Calculated properties

compound & symmetry & method & remark & result \\
\hline
NbSi$_{6}$TaV & P2, no. 3 & PET-MAD-S 1.6 (machine-learned potential) & - & volume of the unit cell (Z = 1) 123.7 Å³ \\
ZrV2C & Cmcm & PET-OMat-S (machine-learned potential) & - & volume of the unit cell 207.1 Å³; number of formula units Z 4; volume per atom 12.94 Å³ \\
N$_{2}$OTi$_{2}$ & Cmc2$_{1}$, no. 36 & HSE06 & - & volume of the unit cell (Z = 4) 324.0 Å³; volume per atom 16.20 Å³ \\
CsYCdCl6 & P312 & PET-OMAD-S (machine-learned potential) & - & volume of the unit cell (9 atoms) 308.1 Å³ \\
Al$_{4}$As$_{3}$Sb & P-43m, no. 215 & r²SCAN+rVV10 & - & volume of the unit cell 194.1 Å³; number of atoms in the cell 8 \\
Ga$_{2}$SSe & Cm, no. 8 & r²SCAN+D3(BJ) & - & volume of the unit cell 185.9 Å³; number of formula units Z 2 \\
CaGaHSn & P3m1, no. 156 & PET-OMAD-S (machine-learned potential) & - & volume of the unit cell 77.90 Å³; number of atoms in the cell 4 \\
As2Se3 & Pnma & HSE06+D3 & - & volume of the unit cell (20 atoms) 457.0 Å³; volume per atom 22.85 Å³ \\
SnSi & Cmc21 & PBEsol & - & volume of the unit cell 215.3 Å³; number of formula units Z 4 \\
Al$_{3}$In$_{3}$N$_{5}$P & P3m1, no. 156 & PBEsol & - & volume of the unit cell 172.4 Å³; number of formula units Z 1; volume per atom 14.37 Å³ \\
Pb2ZnSn3Se6 & C2/m & MACE-MPA-0 (machine-learned potential) & - & volume of the unit cell (24 atoms) 670.9 Å³ \\
dizinc pyrophosphate & P2$_{1}$/c, no. 14 & PET-OMat-S (machine-learned potential) & - & volume of the unit cell 257.0 Å³; number of atoms in the cell 22 \\
CrReRuP & I-4 & r2SCAN & - & volume of the unit cell (Z = 8) 418.2 Å³ \\
PtSi$_{2}$Tm$_{6}$ & P-62m, no. 189 & r2SCAN & - & volume of the unit cell (Z = 1) 214.3 Å³ \\
C$_{3}$GeSi & R-3m, no. 166 & r²SCAN+rVV10 & - & volume of the unit cell (hexagonal axes) 308.0 Å³; number of atoms in the cell 30 \\
AgInZr$_{2}$ & Pmm2, no. 25 & r2SCAN & - & volume of the unit cell (Z = 1) 83.94 Å³ \\
zinc-blende indium monoantimonide & F-43m, no. 216 & MACE-MPA-0 (machine-learned potential) & - & volume of the unit cell (Z = 4) 289.0 Å³; volume per atom 36.12 Å³ \\
LiS$_{3}$SbSr$_{4}$ & P6$_{3}$/mmc, no. 194 & r²SCAN+rVV10 & - & volume of the unit cell (Z = 2) 493.6 Å³; volume per atom 27.42 Å³ \\
MnTe$_{2}$Ti & P2$_{1}$/c, no. 14 & r²SCAN+rVV10 & - & volume of the unit cell (16 atoms) 412.5 Å³ \\
Ga$_{3}$Pt$_{5}$ & Cmmm, no. 65 & r2SCAN & - & volume of the unit cell 237.9 Å³; number of formula units Z 2 \\
AlCu & P2$_{1}$/m, no. 11 & r²SCAN+SOC & - & volume of the unit cell (4 atoms) 53.20 Å³; volume per atom 13.30 Å³ \\
ZnSbI & Cmcm & HSE06+D3 & - & volume of the unit cell 417.3 Å³; number of atoms in the cell 12; volume per atom 34.77 Å³ \\
kesterite CdCu$_{2}$GeSe$_{4}$ & - & r2SCAN & - & volume of the unit cell 371.4 Å³; number of formula units Z 2 \\
CoFe & R-3m, no. 166 & PET-OMat-S (machine-learned potential) & - & volume of the unit cell (hexagonal axes, 6 atoms) 67.94 Å³ \\
Mg$_{2}$Pd$_{2}$Sc$_{3}$ & C2/m, no. 12 & r2SCAN & - & volume of the unit cell (14 atoms) 290.4 Å³ \\
lithium triniobate & P2$_{1}$/c, no. 14 & r2SCAN & - & volume of the unit cell (48 atoms) 551.0 Å³; volume per atom 11.48 Å³ \\
Bi$_{2}$MnO$_{6}$ & P-31m, no. 162 & PET-OMat-S (machine-learned potential) & not the ground state & volume of the unit cell 125.9 Å³; number of formula units Z 1 \\
Hg$_{2}$S$_{4}$SeZn$_{3}$ & I-4m2, no. 119 & HSE06 & - & volume of the unit cell (20 atoms) 456.1 Å³ \\
BCoW & Pnma, no. 62 & PBE & - & volume of the unit cell (Z = 4) 123.4 Å³ \\
C$_{4}$HfNTi$_{4}$ & R-3m, no. 166 & r2SCAN & - & volume of the unit cell (hexagonal axes) 314.7 Å³; number of atoms in the cell 30; volume per atom 10.49 Å³ \\
NaHf3TaC3S2 & R3m & r2SCAN & - & volume of the unit cell (hexagonal axes, 30 atoms) 434.1 Å³ \\
CuPbSe$_{3}$Tb & Pnma, no. 62 & r²SCAN+rVV10 & - & volume of the unit cell 574.6 Å³; number of atoms in the cell 24; volume per atom 23.94 Å³ \\